DFT results

[DFT (r2SCAN)] BaCu2SiSeS3 [P1], at 300 K: third-order anharmonic force in classically sampled thermal configurations as a percent of the harmonic force = 21, percentage share of four-phonon interactions in the scattering of heat-conducting phonons = 17, coherence contribution to lattice thermal conductivity in percent = 19